DFT results

According to r2SCAN+U, CuMo2O7 in #13 has a net magnetic moment of 0.00 μB per formula unit. According to r2SCAN+rVV10, SnO in #45 has a net moment of 0.00 μB/formula unit. At the DFT (PBEsol) level, MnSnN2 in #122 (remark: not the ground state) shows a total spin moment per formula unit of 4.89 μB. According to r2SCAN+rVV10, InHfPSe6 in #1 has a total spin moment of 0.00 μB per formula unit. According to r2SCAN meta-GGA, KSrSc6Au8Ge8 in #143 has a total magnetization of 0.00 μB per formula unit. At the optB86b-vdW level, Bi5InO6(NO3)4F2 in #3 shows a net magnetic moment of 0.00 μB/formula unit. According to DFT-LDA, Co3Pd in #123 (remark: another spin order may be lower) has a net magnetisation per formula unit of 5.37 μB. At the r2SCAN+rVV10 level, Hf3TeS5 in #157 shows a net magnetisation per formula unit of 0.00 μB. At the DFT-LDA level, CdMn3Te4 in P-3m1 (remark: not the ground state) shows a magnetic moment per formula unit of 11.93 μB. At the DFT (PBE) level, SmBS3 in #33 (remark: 4f moments left out) shows a total magnetic moment of 0.00 μB per formula unit. At the r2SCAN+rVV10 level, rhombohedral K2Sn2O3 shows a net moment of 0.00 μB/formula unit. At the r2SCAN+rVV10 level, Mg4TeSe3 in #215 shows a magnetic moment per formula unit of 0.00 μB. At the r2SCAN meta-GGA level, BaCu9P2 in #139 shows a magnetic moment of 0.00 μB per formula unit. According to DFT (PBEsol), MgF2 in #10 has a magnetic moment of 0.00 μB per formula unit. At the r2SCAN meta-GGA level, Ni5Pd7 in C2/m shows a total magnetization of 6.82 μB per formula unit. At the r2SCAN meta-GGA level, La3Co2Os6B6 in #69 shows a magnetic moment per formula unit of 0.00 μB. According to PBEsol+SOC, Hf2FeRh in P4/mmm (remark: other calculations of this phase find no net moment) has a magnetic moment per formula unit of 0.70 μB. According to r2SCAN meta-GGA, Zr6FeZn5 in #71 has a net moment of 0.32 μB/formula unit. According to DFT (PBE), AlB2-type ThNi2 has a total magnetic moment of 0.00 μB per formula unit. At the r2SCAN meta-GGA level, Bi2O2S in #58 shows a magnetic moment per formula unit of 0.00 μB. According to r2SCAN meta-GGA, CoBeB in #62 has a total magnetization of 0.00 μB per formula unit. According to r2SCAN meta-GGA, In3GaN4 in #8 has a total magnetic moment of 0.00 μB/formula unit. According to r2SCAN meta-GGA, AlRhO2 in #166 has a net moment of 0.38 μB/formula unit. According to r2SCAN+U, Cs2Mo3O(PO4)(P2O7)2 in P21/m has a magnetic moment per formula unit of 0.00 μB. According to r2SCAN+U+rVV10, Tl2In2CrCl6 in #12 has a total magnetic moment per formula unit of 0.00 μB. According to r2SCAN meta-GGA, CsRb3MnO4 in #2 (remark: another spin order may be lower) has a net moment of 3.00 μB/formula unit. According to WC, TaMnPtAl in #216 (remark: another spin order may be lower) has a net magnetisation per formula unit of 0.62 μB. According to r2SCAN+rVV10, Ba2HfNbO6 in Fm-3m has a total spin moment of 0.00 μB per formula unit. According to r2SCAN meta-GGA, Nd3ON2 in #71 (remark: 4f moments left out) has a total magnetic moment per formula unit of 0.00 μB. At the r2SCAN meta-GGA level, Sr2Ir3O8 in #12 shows a total magnetic moment of 0.00 μB per formula unit. At the r2SCAN+D4 level, Lu2HfO4I2 in #164 shows a magnetic moment per formula unit of 0.00 μB. At the r2SCAN meta-GGA level, GaAl3O6 in #33 shows a magnetic moment per formula unit of 0.00 μB.